DFT results

r²SCAN gives rhombohedral C₂ErU in R3̄m an elongation of the crystal's equilibrium form of 1, an equilibrium morphology flatness of 1.018, an average surface energy γ_avg of the Wulff particle of 1.16 J m-2 and a formation energy of a 5 nm nanoparticle of -0.308 eV/atom.